Computed values

Formula	Symmetry	Method	Remark	Result
barium lanthanum palladium phosphide BaLaPd2P2	P-3m1	r2SCAN+SOC	-	density of states within about 0.2 eV of the Fermi level 0.247 states/eV per atom
silver(110) deposited on Ba3As14(010)	-	r2SCAN+rVV10	this method failed a lab check: work of separation	work of separation 0.926 J/m²